DFT results

With DFT-r2SCAN, we obtain for tetragonal Ag₂Au (space group I4/mmm) a unit cell volume (Z = 2) of 104.0 Å³ and a volume per atom of 17.34 Å³.

Calculations on monoclinic Na₂Co₃S₄ (space group Cm) with DFT-r2SCAN yield a conventional cell volume of 345.4 Å³ and a number of formula units Z of 2.